Calculated properties

1. MgV2O4 (space group I41/a): r2SCAN+U conventional cell volume 299.3 Å³, number of formula units Z 4
2. BeSi4O9 (space group C2): HSE06 volume of the conventional unit cell (Z = 4) 674.8 Å³
3. Al4TeSe2S (space group P3m1): LDA unit cell volume (8 atoms) 195.7 Å³
4. Dy(OH)2Cl (space group P21/m): rev-vdW-DF2 cell volume (12 atoms) 140.9 Å³
5. ZrMn2Zn3 (space group P4/mmm): MACE-MPA-0 (machine-learned potential) unit cell volume (Z = 1) 92.18 Å³
6. TiTa (space group P3m1): EAM (force field) unit cell volume 106.5 Å³, number of formula units Z 3, volume per atom 17.75 Å³
7. marcasite-type nickel diselenide: PBEsol volume of the unit cell 103.5 Å³, number of atoms in the cell 6, volume per atom 17.25 Å³
8. WNb3Te8 (space group Imm2): LDA unit cell volume (24 atoms) 608.7 Å³, volume per atom 25.36 Å³
9. BiCdSe2Cl (space group Pnma): r2SCAN+D3 cell volume V 518.8 Å³, number of atoms in the cell 20
10. CuNbO3 (space group P21/c): PBEsol cell volume 217.7 Å³, number of atoms in the cell 20
11. Ca2ZrO4 (space group P21/c): r2SCAN cell volume V 197.4 Å³, number of formula units Z 2, volume per atom 14.10 Å³
12. dibismuth tetroxide (space group C2/c): r2SCAN+rVV10 cell volume 335.8 Å³, number of atoms in the cell 24, volume per atom 13.99 Å³
13. Sn2NbZrO6 (space group P4/mmm): PBEsol unit-cell volume 135.7 Å³, number of atoms in the cell 10
14. NaLi2Al3(N3)3N3 (space group Pmn21): r2SCAN+rVV10 cell volume V (36 atoms) 391.7 Å³
15. Ni6GaSn (space group P-6m2): PBE unit cell volume (8 atoms) 98.17 Å³
16. K2Na2GeO4 (space group C2/m): PBEsol unit cell volume (18 atoms) 261.2 Å³